Simulation summary

DFT (r2SCAN) predicts that α-La2W2O9 has a total spin moment of 0.00 μB/formula unit.

DFT (r2SCAN) predicts that NiHf6N4 (space group Cmcm) has a magnetic moment of 0.00 μB per formula unit.

AM05 predicts that monoclinic HfVSi2O7 (space group C2) (remark: other calculations of this phase find no net moment) has a magnetic moment of 3.00 μB/formula unit.

r2SCAN+U gives monoclinic Na2MgFeO4 (space group P2/c) a magnetic moment per formula unit of 0.00 μB.

r2SCAN+U predicts that tetragonal CaCdMnF6 (space group P42nm) has a total magnetic moment per formula unit of 5.00 μB.

DFT (r2SCAN) gives cubic SrLaScSiO6 (space group F-43m) a total magnetization per formula unit of 0.00 μB.

DFT (r2SCAN) predicts that erlichmanite (OsS2) has a total spin moment per formula unit of 0.00 μB.

hybrid DFT (HSE06) gives tetragonal Sc4Fe2O (space group I4/mmm) (remark: another spin order may be lower) a total spin moment of 1.66 μB per formula unit.

DFT (r2SCAN) predicts that tetragonal Gd2IrAu3Ga4 (space group P-4m2) has a total magnetization per formula unit of 0.00 μB.

r2SCAN+U predicts that trigonal NiTc2O8 (space group P-3) (remark: the magnetic order is undecided) has a total magnetization per formula unit of 2.00 μB.

hybrid DFT (HSE06) gives orthorhombic MnPt2 (space group Immm) (remark: not the ground state) a net magnetic moment of 4.70 μB per formula unit.

DFT (r2SCAN) predicts that rhombohedral Co3Os4 (space group R-3m) has a net moment of 0.00 μB/formula unit.